Computed values

PET-OMAD-S (machine-learned potential) gives Al4PN3 in P-43m a bulk modulus of 158 GPa.
LDA gives Ir2GeSi in Fm-3m a volume of 14 Å³/atom.
Boltzmann equation in r2SCAN gives CuGaSi2As4 in I-42m (temperature: 300) a mean lattice thermal conductivity in r2SCAN at 300 K of 30.3 W/(m K), a lattice thermal conductivity in its worst direction at 300 K by the Boltzmann equation in r2SCAN of 23.99 W/(m K), a ratio of the best direction's lattice thermal conductivity to the worst's at 300 K by the Boltzmann equation in r2SCAN of 1.39, a mean width of the phonons, as a share of their frequency, at 300 K by the Boltzmann equation in r2SCAN of 0.5 % and a share of the lattice thermal conductivity that is tunnelling between modes at 300 K by the Boltzmann equation in r2SCAN of 0.0 %.
PET-OMAD-S (machine-learned potential) predicts that chalcopyrite copper aluminum disulfide in I-42d has an elastic constant C44 of 46.32 GPa, a Poisson's ratio (Hill average) of 0.333, a longitudinal speed of sound in a polycrystal of 6.076 km/s, a transverse speed of sound in a polycrystal of 3.043 km/s and an elastic Debye temperature of 387.4 K.